crystal & space group & theory & remark & result \\
\hline
buetschliite (K2Ca(CO3)2) & - & r²SCAN & - & unit cell volume (hexagonal axes, 33 atoms) 451.4 Å³; volume per atom 13.68 Å³ \\
hexagonal LiAlSn & No. 186 & r²SCAN & - & conventional cell volume 128.2 Å³; number of formula units Z 2; volume per atom 21.37 Å³ \\
tetragonal Ti3NbMoGa3 & No. 99 & SevenNet-l3i5 (machine-learned potential) & doubtful: it relaxed to a cell whose proportions differ from the given one's by over 8% & unit cell volume 130.2 Å³; number of formula units Z 1 \\
SrB2O4 & R-3c & r²SCAN+rVV10 & - & volume of the unit cell (hexagonal axes, 126 atoms) 1526 Å³; volume per atom 12.11 Å³ \\
orthorhombic K3NbO2S2 & No. 42 & HSE06 & - & unit cell volume (32 atoms) 889.8 Å³ \\
rhombohedral BaAgIn2 & No. 160 & HSE06 & - & cell volume V (hexagonal axes, Z = 3) 378.2 Å³ \\
chalcopyrite copper gallium selenide & - & PBE & - & unit cell volume (Z = 4) 366.9 Å³ \\
orthorhombic ZrIrCo & No. 74 & MACE-MPA-0 (machine-learned potential) & - & unit cell volume (12 atoms) 184.8 Å³ \\
trigonal Ti4CAs2N & No. 164 & r²SCAN & - & cell volume V (Z = 1) 104.3 Å³ \\
monoclinic Y3TaN4 & No. 12 & r²SCAN & - & cell volume (16 atoms) 211.4 Å³ \\
cubic Pd3Al7 & No. 229 & PET-OMat-S (machine-learned potential) & - & unit-cell volume 676.9 Å³; number of formula units Z 4 \\
trigonal InAlN2 & No. 156 & LDA & - & unit cell volume 50.66 Å³; number of formula units Z 1 \\
double perovskite Sr2MgUO6 & - & r²SCAN+rVV10 & - & unit cell volume 272.8 Å³; number of atoms in the cell 20 \\
α-manganese(II) orthosilicate & - & r²SCAN+D4 & - & cell volume V 318.9 Å³; number of formula units Z 4 \\
tetragonal Pd2AuCu3 & No. 123 & HISS & - & conventional cell volume (Z = 1) 83.13 Å³ \\
rhombohedral Fr5AgBi2 & No. 166 & r²SCAN+rVV10 & - & cell volume V (hexagonal axes) 1175 Å³; number of atoms in the cell 24 \\
rhombohedral zinc(II) selenide (ZnSe) & No. 166 & PET-MAD-S 1.6+D3(BJ) (machine-learned potential) & - & unit cell volume (hexagonal axes, 12 atoms) 293.5 Å³ \\
tetragonal TlBiFe2O5 & No. 123 & r²SCAN+rVV10 & - & volume of the unit cell 117.2 Å³; number of atoms in the cell 9 \\
NiCd & Cmcm & r²SCAN & - & unit cell volume 119.8 Å³; number of atoms in the cell 8 \\
Sr2RuNbO6 & I4/m & PBE & - & unit cell volume 256.4 Å³; number of formula units Z 2 \\
Pd4ZnGa2Al & P4/mmm & PBE & - & volume of the conventional unit cell (8 atoms) 117.7 Å³ \\
hexagonal GaBNP & No. 187 & SevenNet-0+D3(BJ) (machine-learned potential) & doubtful: it relaxed to a cell whose proportions differ from the given one's by over 8% & volume of the unit cell (4 atoms) 56.10 Å³; volume per atom 14.02 Å³ \\
HfSnS4 & I-4 & LDA & doubtful: it relaxed to a cell whose proportions differ from the given one's by over 8% & volume of the unit cell 304.7 Å³; number of atoms in the cell 12; volume per atom 25.39 Å³ \\
InGaV2As4 & Amm2 & HSE06 & - & cell volume 397.1 Å³; number of atoms in the cell 16 \\
Fe4CoAl2 & R3m & r²SCAN & - & unit cell volume (hexagonal axes, Z = 6) 500.6 Å³; volume per atom 11.92 Å³ \\
monoclinic ordered In0.5Al0.5As0.5Sb0.5 & No. 6 & SevenNet-0 (machine-learned potential) & - & conventional cell volume (8 atoms) 237.0 Å³; volume per atom 29.63 Å³ \\
Ba4YLu3O10 & C2 & HSE06 & - & unit-cell volume (36 atoms) 649.2 Å³ \\
In3PAs2 & Imm2 & PBEsol & - & unit cell volume (Z = 2) 327.0 Å³ \\
orthorhombic Ti5TaO10 & No. 38 & MACE-MPA-0 (machine-learned potential) & - & conventional cell volume 378.5 Å³; number of formula units Z 2 \\
triclinic Ag7Al & No. 2 & PET-MAD-S 1.6 (machine-learned potential) & - & unit cell volume (Z = 1) 137.1 Å³; volume per atom 17.14 Å³ \\
cubic tin(IV) sulfide (SnS2) & No. 227 & PET-OMat-S (machine-learned potential) & - & cell volume (Z = 16) 1163 Å³ \\
Nd2VCrO6 & P4/mmm & PBE & - & conventional cell volume (Z = 1) 115.2 Å³ \\